Simulation summary

1. UI2Br4 (P-1): r2SCAN+rVV10 energy above hull 99 meV/atom, cohesive energy 3.17 eV/atom, density 5.19 g/cm³, formation energy with spin-orbit coupling -1.089 eV/atom
2. CdO(100) on top of GaP(100): r2SCAN+rVV10 work of separation 1.30 J/m², shortest distance across 1.89 Å, interface dipole -0.801 eV